C18H17N3O [P21] was studied in r2SCAN+rVV10, where its electron DOS mass mde equals 17 m₀, its NC (300 K) equals 1.7e+21 per cm³, its energy offset of the second conduction band from the first equals 0.00 eV, its hole effective mass mp* equals 34 m₀, its hole DOS effective mass equals 14 m₀ and its valence-band effective DOS at 300 K equals 1.3e+21 per cm³.
Within DFT-r2SCAN, FrAu [Pm-3m] is found to have an electron DOS mass mde of 0.51 m₀, a NC (300 K) of 9.1e+18 per cm³, an energy offset of the second conduction band from the first of 3.36 eV, a hole effective mass mp* of 0.28 m₀, a hole DOS effective mass of 0.27 m₀ and a valence-band effective DOS at 300 K of 3.4e+18 per cm³.